Computed values

Pb₂CdS₃ in Immm was studied in PET-MAD-S 1.6 (machine-learned potential), where its lowest zone-centre optic mode frequency (negative when imaginary) equals 14.51 1/cm. Within r2SCAN+SOC, electrons in C₈H₈CaO₈ in P1̄ is found to have a maximum power factor per unit relaxation time (PF/τ) at 300 K of 4.7 ×10¹⁰ W/(m K² s), a maximum power factor per unit relaxation time (PF/τ) at 600 K of 9.9 ×10¹⁰ W/(m K² s) and a maximum power factor per unit relaxation time (PF/τ) at 900 K of 13 ×10¹⁰ W/(m K² s).